When a sheet of InTe [R-3m] (2 layers) is calculated with r2SCAN+D3(BJ), the surface ionization energy is 5.27 eV.

We ran HSE06 on the (001) surface of triclinic RbSbBrF3 [P-1, no. 2] (outermost layer F, subsurface Rb, from the bulk band edges) and found that its surface ionization energy is 6.69 eV.

When the (110) surface of monoclinic Ag3PdF7 [Cm, no. 8] (outermost layer F, subsurface Ag, from the bulk band edges) is calculated with HSE06, the surface ionization energy is 8.48 eV.

We ran r2SCAN on the (110) surface of monoclinic CaSnSiO5 [C2/c, no. 15] (outermost layer O, subsurface CaSiO, from the bulk band edges) and found that its surface ionization energy is 7.69 eV.

When the (110) surface of half-Heusler TiCoSb [F-43m] (no spin) is calculated with r2SCAN, the surface ionization energy is 4.42 eV.

When the (010) surface of monoclinic CuZnGaSe3 [Cm, no. 8] (4.0 Å film) is calculated with r2SCAN+rVV10, the surface ionization energy is 5.27 eV.

When the (100) surface of Zn2Ge2AsP3 [C2] (ending in half a plane of P over ZnGe, from the bulk band edges) is calculated with r2SCAN, the surface ionization energy is 5.46 eV.

When the (110) surface of orthorhombic AgZn2GaS4 [Pmn21, no. 31] is calculated with r2SCAN, the surface ionization energy is 6.13 eV.

When the (111) surface of Rb2SiF6 [Fm-3m] (ending in Rb over 3 F, from the bulk band edges) is calculated with HSE06, the surface ionization energy is 9.27 eV.

We ran HSE06 on the (101) surface of tetragonal PdSi3P4 [I-42m, no. 121] (outermost layer half a plane of Pd, subsurface P, from the bulk band edges) and found that its surface ionization energy is 6.05 eV.

We ran r2SCAN on the (100) surface of monoclinic Na(H3PO4)(H2PO4) (hemisodium phosphate) [P21/c, no. 14] (outermost layer Na, subsurface O, from the bulk band edges) and found that its surface ionization energy is 7.73 eV.

When the (100) surface of monoclinic IrSb2 [P21/c, no. 14] (outermost layer Sb, subsurface Ir, from the bulk band edges) is calculated with HSE06, the surface ionization energy is 4.78 eV.

When the (010) surface of BaCu4S3 [Cmcm] (ending in Ba over 2 S, from the bulk band edges) is calculated with r2SCAN, the surface ionization energy is 2.64 eV.

When the (0001) surface of SiH [P-3m1] (ending in H over Si, from the bulk band edges) is calculated with HSE06, the surface ionization energy is 5.57 eV.

We ran r2SCAN+rVV10 on the (010) surface of UTe4Br5 [P-1] (ending in Br over Br and Te, from the bulk band edges) and found that its surface ionization energy is 6.03 eV.

We ran r2SCAN+rVV10 on the (0001) surface of SnS2 [P63/mmc] (ending in S over Sn, from the bulk band edges) and found that its surface ionization energy is 7.06 eV. Experimentally, SnS2 (P-3m1) has a surface ionisation energy of 6.54 eV.